Task: estimate the DFT-r2SCAN result for α-OsP$_4$.
Answer: ratio of bulk to shear moduli (K/G) 1.42, longitudinal sound velocity 7.15 km s⁻¹, v$_t$ 4.31 km s⁻¹, average sound velocity 4.76 km s⁻¹, Debye temperature 569 K and theoretical minimum κ$_L$ 1.4 W/m·K